r²SCAN+rVV10 gives ZrH2Si2O5 (C2, #5) a cell volume (20 atoms) of 313.4 Å³ and a volume per atom of 15.67 Å³.

r²SCAN+SOC predicts that La2SbTe (R-3m, #166) has a unit cell volume (hexagonal axes) of 418.1 Å³ and a number of formula units Z of 3.

DFT-r2SCAN predicts that CoFe2Se4 (C2/m, #12) has a cell volume of 273.0 Å³ and a number of atoms in the cell of 14.

DFT-r2SCAN gives Y2MnB10 (Pbam) a unit-cell volume of 260.0 Å³, a number of formula units Z of 2 and a volume per atom of 10.00 Å³.

DFT-r2SCAN predicts that Cd2Zn3TeSSe3 (Pm, #6) has a unit-cell volume of 510.5 Å³ and a number of atoms in the cell of 20.

DFT-PBEsol gives CdBe5Sb4 (P-42m) a volume of the unit cell (10 atoms) of 205.8 Å³ and a volume per atom of 20.58 Å³.

TPSS predicts that MgTe (F-43m) has a conventional cell volume (8 atoms) of 274.8 Å³.

PBE+D3(BJ) gives γ-gallium(II) selenide a cell volume (hexagonal axes, Z = 6) of 294.4 Å³ and a volume per atom of 24.54 Å³.

DFT-r2SCAN predicts that SrMg4Zn (Pmma) has a volume of the unit cell of 306.1 Å³, a number of atoms in the cell of 12 and a volume per atom of 25.51 Å³.

DFT (LDA) gives ScAgS2 (P3m1, #156) a unit-cell volume (Z = 1) of 77.58 Å³.

DFT-r2SCAN predicts that Ca3Ge2 (P4/mbm, #127) has a volume of the conventional unit cell of 267.7 Å³ and a number of atoms in the cell of 10.

DFT-HSE06 gives RuGa2 (Fddd) a volume of the conventional unit cell of 334.7 Å³ and a number of formula units Z of 8.

DFT-HSE06 gives NaInSnO4 (Pnma, #62) a unit-cell volume of 347.8 Å³, a number of formula units Z of 4 and a volume per atom of 12.42 Å³.

DFT-r2SCAN predicts that PbMgSe2 (R-3m, #166) has a volume of the unit cell (hexagonal axes, 12 atoms) of 298.8 Å³.

r²SCAN+rVV10 predicts that Ba6PS4 (Cmcm, #63) has a unit cell volume of 1516 Å³ and a number of atoms in the cell of 44.

vdW-DF-cx gives SnGeS3 (P21/c) a volume of the unit cell (Z = 4) of 474.2 Å³.

DFT-r2SCAN predicts that Ca4Te3S (Pm-3m, #221) has a conventional cell volume (8 atoms) of 243.6 Å³ and a volume per atom of 30.45 Å³.

DFT-PBE predicts that WSbBi (Pmn21) has a unit cell volume of 153.6 Å³ and a number of formula units Z of 2.

DFT-r2SCAN gives Mn5As4 (P63/mcm, #193) a unit cell volume of 294.3 Å³ and a number of atoms in the cell of 18.

DFT-PBEsol predicts that BaCuSn2 (Cmcm) has a unit cell volume of 421.0 Å³, a number of atoms in the cell of 16 and a volume per atom of 26.31 Å³.

PET-MAD-S 1.6+D3(BJ) (machine-learned potential) predicts that Rb2Na3Br5 (C2/m, #12) has a cell volume V of 633.0 Å³ and a number of formula units Z of 2.

DFT-PBEsol predicts that VCoSi (F-43m) has a volume of the conventional unit cell (12 atoms) of 155.3 Å³.

DFT-HSE06 gives BaCa2(AsO4)2 (R-3) a cell volume (hexagonal axes) of 531.6 Å³, a number of formula units Z of 3 and a volume per atom of 13.63 Å³.

DFT-r2SCAN gives W4Co2Ni3Be3 (Amm2, #38) a conventional cell volume (Z = 2) of 273.4 Å³.

DFT-r2SCAN predicts that CsRbAt2 (I41/amd) has a cell volume V (16 atoms) of 942.1 Å³.

r²SCAN+U gives NiMnF4 (P2, #3) a conventional cell volume of 143.8 Å³, a number of atoms in the cell of 12 and a volume per atom of 11.98 Å³.

DFT-PBE gives SnSiO4 (Pmn21, #31) a conventional cell volume of 122.7 Å³ and a number of formula units Z of 2.

DFT-PBEsol gives Ag2POF5 (Imm2, #44) a volume of the conventional unit cell of 289.1 Å³ and a number of formula units Z of 2.

DFT-r2SCAN predicts that AuIn8Sb (C222, #21) has a cell volume (20 atoms) of 527.4 Å³.

rigid-ion Morse (force field) gives tetragonal SrTiO3 (I4/mcm) (remark: doubtful) a conventional cell volume of 241.4 Å³ and a number of atoms in the cell of 20.

vdW-DF2 gives InB4P3As2 (R3m, #160) a cell volume V (hexagonal axes, 30 atoms) of 505.4 Å³ and a volume per atom of 16.85 Å³.

DFT-PBE gives NiAs-type titanium(II) telluride a unit-cell volume (Z = 2) of 85.40 Å³.